{"compound": "InGaAs2", "space_group": "R-3m", "method": "PBEsol", "atomic volume [Å³ per atom]": 25.8}
{"compound": "CuS(0001) [P6₃/mmc]/RbTbSe₂(0001) [R3̄m] interface", "method": "r2SCAN+rVV10", "remark": "this method failed a lab check: work of separation", "ideal work of separation [J m-2]": 0.51}